[HSE06 + SOC] Ag2SiP2 (space group I-42d, No. 122), electrons as charge carriers: thermopower at 600 K for a doping level of 1e+18 cm⁻³ = -422 μV/K, thermopower at 600 K for a doping level of 1e+19 cm⁻³ = -229 μV/K, thermopower at 600 K for a doping level of 1e+20 cm⁻³ = -71 μV/K
[r²SCAN+U] FeGa2VO6 (iron gallium vanadium oxide) (space group C2/c, No. 15): electric field gradient Vzz at Fe = 17.5 ×10²¹ V/m², EFG asymmetry (Fe) = 0.10, electric field gradient Vzz at Ga = -2.74 ×10²¹ V/m², EFG asymmetry (Ga) = 0.81, modulus of the gallium nuclear quadrupole coupling e²Qq/h = 11.3 MHz, highest NQR transition frequency for Ga = 6.26 MHz
[r2SCAN] Ba3Pd2Ga2 intermetallic (space group Immm, No. 71): spectral width of the hyperbolic regime = 0.00 eV, avg. Im ε_inter for λ from 800 to 2500 nm = 25
[HSEsol] BaAgP (barium silver phosphide) (space group P-6m2, No. 187): calculated smallest direct band-gap energy Eg,dir = 1.44 eV, calculated band gap including spin-orbit coupling = 0.57 eV, density ρ = 6.05 g cm⁻³, E_compound − E_competing phases = 20 meV per atom
[r²SCAN+rVV10] Cs6Ho21Te34Cl (space group C2/m, No. 12): tellurium 5p band centre (filled states only, valence band top at zero) = -2.05 eV, n(Cl 3p) per atom summed over filled states = 5.8, chlorine 3p band centre (filled states only, valence band top at zero) = -2.83 eV
[r2SCAN] ZrMoMn intermetallic (space group Imma, No. 74): average Bader volume per Zr atom = 15.1 Å³, average Bader volume per Mo atom = 20.2 Å³, average Bader volume per Mn atom = 15.4 Å³
[r2SCAN] AgZnPO4 (space group I-4, No. 82): ab-plane hole mass = 5.3 m0, hole effective mass along c = 5.7 m0
[r2SCAN] TaMn2 (space group P63/mmc), (10-10) surface, ending in Mn over 2 Ta: Δz of surface Mn (positive away from the slab center) = 0.17 Å
[HSE06] W2TiMoS8 (space group Pmm2) (remark: doubtful: it includes the strain energy of another functional's geometry): formation energy = -1.0 eV/atom
[HSE06 + SOC] ordered MoSe1.5S0.5 (space group P3m1, No. 156), electrons as charge carriers: thermopower at 300 K for a doping level of 1e+18 cm⁻³ = -521 μV/K, thermopower at 300 K for a doping level of 1e+19 cm⁻³ = -324 μV/K, thermopower at 300 K for a doping level of 1e+20 cm⁻³ = -142 μV/K, thermopower at 300 K for a doping level of 1e+21 cm⁻³ = -59 μV/K
[r²SCAN+rVV10] Ba4PtSBr2 (space group P2/m, No. 10): shortest Ba–Pt bond length = 3.07 Å, shortest Ba–S bond length = 3.14 Å, shortest Ba–Br bond length = 3.42 Å
[r²SCAN+rVV10] LiF(100) (Fm-3m) grown on CdS(100) (F-43m), lattice match 2: ideal work of separation (W_sep) = 0.301 J/m^2, minimum interfacial distance = 2.55 Å, interfacial dipole = -0.861 eV
[r2SCAN] LiLuNiSi (lithium lutetium nickel silicide) (space group F-43m, No. 216), on the lattice of LiScNiSi: magnetization M = 0.0 μ_B/atom
[r²SCAN+rVV10 with HSE06 band edges] LaN(100) (Fm-3m) on BaSb2O6(10-12) (P-31m): Ev(LaN) - Ev(BaSb2O6) = 3.46 eV, Ec(LaN) - Ec(BaSb2O6) = -0.76 eV
[r2SCAN] HfCo3Al2 intermetallic (space group P4/mmm, No. 123): volume per atom = 13 A^3/atom
[r²SCAN+rVV10] La4PtTe2S(100) surface (space group P2/m, No. 10), half a plane of TeS termination above La: mean of the two principal surface stresses (tension positive) = -0.3 N/m